Simulation summary

Calculations on palladium germanide (PdGe4) (space group #152) with PBEsol yield a cell volume V (Z = 3) of 267.7 Å³.
With r2SCAN+D3(BJ), we obtain for C14H12O8S4 (space group #2) a cell volume (38 atoms) of 419.4 Å³ and a volume per atom of 11.04 Å³.